r2SCAN gives monoclinic Ca₈PtIn₂ in C2/m, monoclinic a plasma frequency ωp of 2.07 eV, a root mean square (RMS) electron velocity on the Fermi surface of 2.62 ×10⁵ m/s, an electrical resistivity times electron MFP of 32.6 ×10⁻¹⁶ Ω m², a lowest Drude plasma frequency of 1.82 eV, a maximum Drude plasma frequency of 2.22 eV and a resistivity–mean free path product along the best axis of 29.0 ×10⁻¹⁶ Ω m².
r2SCAN predicts that CaYGa2 in Amm2 has a plasma frequency ωp of 2.55 eV, a root mean square (RMS) electron velocity on the Fermi surface of 3.98 ×10⁵ m/s, an electrical resistivity times electron MFP of 32.6 ×10⁻¹⁶ Ω m², a lowest Drude plasma frequency of 1.17 eV, a maximum Drude plasma frequency of 3.52 eV and a resistivity–mean free path product along the best axis of 16.4 ×10⁻¹⁶ Ω m².
r2SCAN+rVV10 predicts that tetragonal La₄GeSe₃ in I4/mmm, tetragonal has a plasma frequency ωp of 3.75 eV, a root mean square (RMS) electron velocity on the Fermi surface of 6.20 ×10⁵ m/s, an electrical resistivity times electron MFP of 22.4 ×10⁻¹⁶ Ω m², a lowest Drude plasma frequency of 3.46 eV, a maximum Drude plasma frequency of 3.88 eV and a resistivity–mean free path product along the best axis of 21.1 ×10⁻¹⁶ Ω m².
r2SCAN predicts that monoclinic Na₂MgRh₂O₆ in C2/m, monoclinic has a plasma frequency ωp of 0.47 eV, a root mean square (RMS) electron velocity on the Fermi surface of 1.00 ×10⁵ m/s, an electrical resistivity times electron MFP of 252 ×10⁻¹⁶ Ω m², a lowest Drude plasma frequency of 0.02 eV, a maximum Drude plasma frequency of 0.67 eV and a resistivity–mean free path product along the best axis of 131 ×10⁻¹⁶ Ω m².
r2SCAN gives cubic V₆AuGa in Pm3̄, cubic a plasma frequency ωp of 2.06 eV, a root mean square (RMS) electron velocity on the Fermi surface of 1.41 ×10⁵ m/s and an electrical resistivity times electron MFP of 17.8 ×10⁻¹⁶ Ω m².
r2SCAN+rVV10 predicts that monoclinic SnNb₄Se₈ in C2/m, monoclinic has a plasma frequency ωp of 1.90 eV, a root mean square (RMS) electron velocity on the Fermi surface of 2.60 ×10⁵ m/s, an electrical resistivity times electron MFP of 37.1 ×10⁻¹⁶ Ω m², a lowest Drude plasma frequency of 0.72 eV, a maximum Drude plasma frequency of 2.74 eV and a resistivity–mean free path product along the best axis of 18.3 ×10⁻¹⁶ Ω m².
r2SCAN gives tetragonal Y₂IrAu₃Ga₄ in P4̄m2, tetragonal a plasma frequency ωp of 4.57 eV, a root mean square (RMS) electron velocity on the Fermi surface of 5.93 ×10⁵ m/s, an electrical resistivity times electron MFP of 14.6 ×10⁻¹⁶ Ω m², a lowest Drude plasma frequency of 4.31 eV, a maximum Drude plasma frequency of 4.69 eV and a resistivity–mean free path product along the best axis of 13.6 ×10⁻¹⁶ Ω m².
r2SCAN predicts that tetragonal WPt₆Ag in P4/mmm, tetragonal has a plasma frequency ωp of 3.48 eV, a root mean square (RMS) electron velocity on the Fermi surface of 3.42 ×10⁵ m/s, an electrical resistivity times electron MFP of 15.9 ×10⁻¹⁶ Ω m², a lowest Drude plasma frequency of 2.89 eV, a maximum Drude plasma frequency of 3.74 eV and a resistivity–mean free path product along the best axis of 14.3 ×10⁻¹⁶ Ω m².
r2SCAN predicts that orthorhombic Ni₅Pd in Pmmn, orthorhombic has a plasma frequency ωp of 6.14 eV, a root mean square (RMS) electron velocity on the Fermi surface of 3.72 ×10⁵ m/s, an electrical resistivity times electron MFP of 6.46 ×10⁻¹⁶ Ω m², a lowest Drude plasma frequency of 5.76 eV, a maximum Drude plasma frequency of 6.33 eV and a resistivity–mean free path product along the best axis of 6.33 ×10⁻¹⁶ Ω m².
r2SCAN predicts that tetragonal SrY₄Au₅ in P4/mmm, tetragonal has a plasma frequency ωp of 4.40 eV, a root mean square (RMS) electron velocity on the Fermi surface of 5.66 ×10⁵ m/s, an electrical resistivity times electron MFP of 15.2 ×10⁻¹⁶ Ω m², a lowest Drude plasma frequency of 2.92 eV, a maximum Drude plasma frequency of 4.98 eV and a resistivity–mean free path product along the best axis of 12.2 ×10⁻¹⁶ Ω m².
r2SCAN gives hexagonal MgHf₂Cu₆ in P6/mmm, hexagonal a plasma frequency ωp of 4.78 eV, a root mean square (RMS) electron velocity on the Fermi surface of 4.78 ×10⁵ m/s, an electrical resistivity times electron MFP of 11.2 ×10⁻¹⁶ Ω m², a lowest Drude plasma frequency of 4.17 eV, a maximum Drude plasma frequency of 5.80 eV and a resistivity–mean free path product along the best axis of 7.62 ×10⁻¹⁶ Ω m².
r2SCAN predicts that monoclinic Ti₃Pt₇ in C2/m, monoclinic has a plasma frequency ωp of 2.24 eV, a root mean square (RMS) electron velocity on the Fermi surface of 2.71 ×10⁵ m/s, an electrical resistivity times electron MFP of 32.2 ×10⁻¹⁶ Ω m², a lowest Drude plasma frequency of 1.41 eV, a maximum Drude plasma frequency of 2.75 eV and a resistivity–mean free path product along the best axis of 22.3 ×10⁻¹⁶ Ω m².
r2SCAN predicts that MgNiGe2 in Cmcm has a plasma frequency ωp of 5.25 eV, a root mean square (RMS) electron velocity on the Fermi surface of 7.25 ×10⁵ m/s, an electrical resistivity times electron MFP of 13.9 ×10⁻¹⁶ Ω m², a lowest Drude plasma frequency of 4.79 eV, a maximum Drude plasma frequency of 5.54 eV and a resistivity–mean free path product along the best axis of 12.3 ×10⁻¹⁶ Ω m².
r2SCAN gives rhombohedral Sr₃Ag₇Zn₂ in R3̄m, rhombohedral a plasma frequency ωp of 4.08 eV, a root mean square (RMS) electron velocity on the Fermi surface of 5.14 ×10⁵ m/s, an electrical resistivity times electron MFP of 18.5 ×10⁻¹⁶ Ω m², a lowest Drude plasma frequency of 3.78 eV, a maximum Drude plasma frequency of 4.61 eV and a resistivity–mean free path product along the best axis of 13.7 ×10⁻¹⁶ Ω m².
r2SCAN+rVV10 predicts that orthorhombic CsTa₂S₄ in Pnnm, orthorhombic has a plasma frequency ωp of 2.26 eV, a root mean square (RMS) electron velocity on the Fermi surface of 3.82 ×10⁵ m/s, an electrical resistivity times electron MFP of 37.1 ×10⁻¹⁶ Ω m², a lowest Drude plasma frequency of 0.18 eV, a maximum Drude plasma frequency of 2.85 eV and a resistivity–mean free path product along the best axis of 23.4 ×10⁻¹⁶ Ω m².
r2SCAN predicts that orthorhombic La₅Ga₂ in Ibam, orthorhombic has a plasma frequency ωp of 2.46 eV, a root mean square (RMS) electron velocity on the Fermi surface of 2.65 ×10⁵ m/s, an electrical resistivity times electron MFP of 23.1 ×10⁻¹⁶ Ω m², a lowest Drude plasma frequency of 2.01 eV, a maximum Drude plasma frequency of 3.17 eV and a resistivity–mean free path product along the best axis of 15.0 ×10⁻¹⁶ Ω m².
r2SCAN gives Hf3Zr4Fe2 in P-1 a plasma frequency ωp of 1.83 eV, a root mean square (RMS) electron velocity on the Fermi surface of 1.61 ×10⁵ m/s, an electrical resistivity times electron MFP of 25.4 ×10⁻¹⁶ Ω m², a lowest Drude plasma frequency of 1.65 eV, a maximum Drude plasma frequency of 2.08 eV and a resistivity–mean free path product along the best axis of 20.4 ×10⁻¹⁶ Ω m².
r2SCAN gives tetragonal FeNi₅Cu₂ in I4/mmm, tetragonal a plasma frequency ωp of 5.84 eV, a root mean square (RMS) electron velocity on the Fermi surface of 5.22 ×10⁵ m/s, an electrical resistivity times electron MFP of 9.63 ×10⁻¹⁶ Ω m², a lowest Drude plasma frequency of 5.79 eV, a maximum Drude plasma frequency of 5.94 eV and a resistivity–mean free path product along the best axis of 9.30 ×10⁻¹⁶ Ω m².
r2SCAN gives rhombohedral CaLa₂NiPt₈ in R3̄m, rhombohedral a plasma frequency ωp of 3.01 eV, a root mean square (RMS) electron velocity on the Fermi surface of 3.46 ×10⁵ m/s, an electrical resistivity times electron MFP of 20.6 ×10⁻¹⁶ Ω m², a lowest Drude plasma frequency of 1.85 eV, a maximum Drude plasma frequency of 3.45 eV and a resistivity–mean free path product along the best axis of 16.2 ×10⁻¹⁶ Ω m².
r2SCAN predicts that hexagonal Hf₆IrGa₂ in P6̄2m, hexagonal has a plasma frequency ωp of 3.79 eV, a root mean square (RMS) electron velocity on the Fermi surface of 3.31 ×10⁵ m/s, an electrical resistivity times electron MFP of 12.7 ×10⁻¹⁶ Ω m², a lowest Drude plasma frequency of 2.32 eV, a maximum Drude plasma frequency of 5.69 eV and a resistivity–mean free path product along the best axis of 6.54 ×10⁻¹⁶ Ω m².
r2SCAN predicts that orthorhombic YMgPt₂Ga₄ in Amm2, orthorhombic has a plasma frequency ωp of 4.89 eV, a root mean square (RMS) electron velocity on the Fermi surface of 7.15 ×10⁵ m/s, an electrical resistivity times electron MFP of 15.6 ×10⁻¹⁶ Ω m², a lowest Drude plasma frequency of 4.35 eV, a maximum Drude plasma frequency of 5.63 eV and a resistivity–mean free path product along the best axis of 11.8 ×10⁻¹⁶ Ω m².
r2SCAN predicts that monoclinic Pd₃SbP in P2₁/c, monoclinic has a plasma frequency ωp of 2.48 eV, a root mean square (RMS) electron velocity on the Fermi surface of 3.52 ×10⁵ m/s, an electrical resistivity times electron MFP of 30.7 ×10⁻¹⁶ Ω m², a lowest Drude plasma frequency of 2.21 eV, a maximum Drude plasma frequency of 2.65 eV and a resistivity–mean free path product along the best axis of 27.5 ×10⁻¹⁶ Ω m².
r2SCAN gives orthorhombic Y₂CuSi in Amm2, orthorhombic a plasma frequency ωp of 2.51 eV, a root mean square (RMS) electron velocity on the Fermi surface of 2.80 ×10⁵ m/s, an electrical resistivity times electron MFP of 23.3 ×10⁻¹⁶ Ω m², a lowest Drude plasma frequency of 1.93 eV, a maximum Drude plasma frequency of 3.29 eV and a resistivity–mean free path product along the best axis of 14.2 ×10⁻¹⁶ Ω m².
r2SCAN predicts that rhombohedral CaPd₄ZnGa₂ in R3̄m, rhombohedral has a plasma frequency ωp of 5.66 eV, a root mean square (RMS) electron velocity on the Fermi surface of 7.54 ×10⁵ m/s, an electrical resistivity times electron MFP of 12.4 ×10⁻¹⁶ Ω m², a lowest Drude plasma frequency of 4.49 eV, a maximum Drude plasma frequency of 6.17 eV and a resistivity–mean free path product along the best axis of 10.5 ×10⁻¹⁶ Ω m².